Simulation summary

* Ba2SrAg3 [P4/mmm]: DFT (r2SCAN) interband ε2 (0.5 eV) 24, interband ε2 (0.75 eV) 7.2, interband ε2 (1 eV) 3.9, interband ε2 (1.25 eV) 4.9, interband ε2 (1.5 eV) 5.7, interband ε2 (2 eV) 7.0
* SrGaSi [P63/mmc]: DFT (r2SCAN) interband ε2 (0.5 eV) 2.2, interband ε2 (0.75 eV) 5.3, interband ε2 (1 eV) 19, interband ε2 (1.25 eV) 7.5, interband ε2 (1.5 eV) 3.7, interband ε2 (2 eV) 7.5
* Sr2IrGa [R3m]: r²SCAN+rVV10 interband ε2 (3 eV) 5.5, interband ε2 (5 eV) 2.6
* ScGa3Al2 [Cmmm]: DFT (r2SCAN) interband ε2 (3 eV) 21, interband ε2 (5 eV) 6.4